DFT results

Within AMSET (r2SCAN's bands fitted to HSE06's, with spin-orbit coupling), Zn2GeSiAs4 (space group #82) (temperature: 300, bands: hse06, carriers: electrons, doping: 19) is found to have a relative contribution of polar optical phonons to electron scattering in the pure crystal at 300 K of 78 %, a polar optical phonon scattering rate of electrons in the pure crystal at 300 K of 5.4 per ps and an AMSET-predicted Seebeck coefficient α at 300 K for 10¹⁹ cm⁻³ electron doping of -181 μV/K.